Simulation summary

When Na<sub>2</sub>AgAsS<sub>4</sub> [Pmn2<sub>1</sub>] is calculated with DFT-r2SCAN, the volume of the conventional unit cell is 396.9 Å³ and the number of atoms in the cell is 16.
We ran DFT-r2SCAN on AlMn<sub>4</sub> [P2<sub>1</sub>3] and found that its volume of the conventional unit cell is 289.0 Å³ and its number of formula units Z is 4.
When InHgCsI<sub>6</sub> [P312] is calculated with DFT (LDA), the volume of the conventional unit cell is 410.6 Å³, the number of atoms in the cell is 9 and the volume per atom is 45.62 Å³.
When srebrodolskite (Fe<sub>2</sub>Ca<sub>2</sub>O<sub>5</sub>) is calculated with BLYP, the volume of the conventional unit cell is 466.9 Å³ and the number of formula units Z is 4.
We ran DFT-r2SCAN on SnLa<sub>2</sub>SrO<sub>6</sub> [R3] and found that its volume of the conventional unit cell (hexagonal axes, Z = 3) is 473.3 Å³.
We ran WC on BeHgS<sub>2</sub> [P6<sub>3</sub>mc] and found that its volume of the conventional unit cell is 154.7 Å³ and its number of formula units Z is 2.
We ran DFT-r2SCAN on GaInZn<sub>3</sub>O<sub>6</sub> [Cm] and found that its volume of the conventional unit cell is 1037 Å³ and its number of formula units Z is 8.
We ran r2SCAN+D3(BJ) on Zr2TaSe2S3Te [Cm] and found that its volume of the conventional unit cell (18 atoms) is 431.7 Å³ and its volume per atom is 23.99 Å³.
When marcasite FeTe<sub>2</sub> [Pnnm] is calculated with DFT-PBEsol, the volume of the conventional unit cell is 122.2 Å³ and the number of formula units Z is 2.
We ran DFT-PBEsol on Cd4Hg2SeTe5 [P3m1] and found that its volume of the conventional unit cell (Z = 1) is 400.1 Å³.
When Ni<sub>3</sub>CuIr<sub>4</sub> [Pmm2] is calculated with DFT-r2SCAN, the volume of the conventional unit cell is 101.9 Å³ and the number of formula units Z is 1.
We ran DFT-r2SCAN on high-pressure hexagonal Li<sub>2</sub>CO<sub>3</sub> and found that its volume of the conventional unit cell is 96.48 Å³ and its number of atoms in the cell is 12.
When InGaTe2 [R-3m] is calculated with PET-MAD-S 1.6 (machine-learned potential), the volume of the conventional unit cell (hexagonal axes) is 332.7 Å³ and the number of atoms in the cell is 12.
We ran DFT-r2SCAN on Al<sub>3</sub>CuCo [Cmcm] and found that its volume of the conventional unit cell is 279.4 Å³, its number of formula units Z is 4 and its volume per atom is 13.97 Å³.
When ZnMg<sub>5</sub>S<sub>2</sub>Te<sub>4</sub> [P3m1] is calculated with HSEsol, the volume of the conventional unit cell (12 atoms) is 340.7 Å³ and the volume per atom is 28.40 Å³.
We ran DFT-PBEsol on AlGa<sub>3</sub>N<sub>3</sub>As [Pm] and found that its volume of the conventional unit cell is 108.0 Å³, its number of atoms in the cell is 8 and its volume per atom is 13.50 Å³.
We ran HSE06+D3 on C<sub>10</sub>H<sub>17</sub> [P-1] and found that its volume of the conventional unit cell (54 atoms) is 418.0 Å³.
When K6ZnSe4 [P63mc] is calculated with DFT-PBE, the volume of the conventional unit cell is 734.0 Å³ and the number of formula units Z is 2.
When Mn2AsBr [P3m1] is calculated with rVV10, the volume of the conventional unit cell (Z = 1) is 94.05 Å³.
We ran DFT-PBEsol on SnGaHf<sub>4</sub>N<sub>2</sub> [P-6m2] and found that its volume of the conventional unit cell (Z = 1) is 125.5 Å³.
We ran DFT-r2SCAN on ordered GaTe<sub>0.5</sub>S<sub>0.5</sub> [P4/mmm] and found that its volume of the conventional unit cell is 87.06 Å³ and its number of atoms in the cell is 4.
When ZnSiO<sub>3</sub> [Pbcm] is calculated with DFT-r2SCAN, the volume of the conventional unit cell is 557.0 Å³ and the number of atoms in the cell is 40.
We ran DFT-r2SCAN on Pb<sub>3</sub>Ge<sub>5</sub>Se<sub>2</sub>Te<sub>6</sub> [Cm] and found that its volume of the conventional unit cell is 953.1 Å³ and its number of formula units Z is 2.
We ran DFT-HSE06 on RuLa<sub>5</sub>Se<sub>4</sub> [I4/m] and found that its volume of the conventional unit cell (Z = 2) is 572.2 Å³.
We ran DFT-r2SCAN on Mo<sub>2</sub>LiNa<sub>3</sub>O<sub>8</sub> [C2/c] and found that its volume of the conventional unit cell is 728.6 Å³ and its number of formula units Z is 4.
When double perovskite BiNdSr<sub>2</sub>O<sub>6</sub> is calculated with DFT-r2SCAN, the volume of the conventional unit cell is 312.0 Å³, the number of atoms in the cell is 20 and the volume per atom is 15.60 Å³.
When Ru2PtNi [P4mm] is calculated with DFT-PBEsol, the volume of the conventional unit cell (Z = 1) is 52.21 Å³.
We ran DFT-PBEsol on Hf4Zr2FeAs2 [Amm2] and found that its volume of the conventional unit cell (18 atoms) is 330.5 Å³.
We ran DFT-PBEsol on MnCuSrGe<sub>2</sub> [I-4m2] and found that its volume of the conventional unit cell is 185.0 Å³ and its number of atoms in the cell is 10.
We ran DFT-r2SCAN on Ta4VGe3 [I4/mcm] and found that its volume of the conventional unit cell is 506.4 Å³, its number of formula units Z is 4 and its volume per atom is 15.83 Å³.
We ran DFT-r2SCAN on HfScY<sub>2</sub>La<sub>3</sub>BaO<sub>12</sub> [P2<sub>1</sub>] and found that its volume of the conventional unit cell (Z = 2) is 584.8 Å³.
We ran PET-OMat-S (machine-learned potential) on Ga<sub>4</sub>ZnPd<sub>3</sub>Sr<sub>2</sub> [P-4m2] and found that its volume of the conventional unit cell (10 atoms) is 207.0 Å³.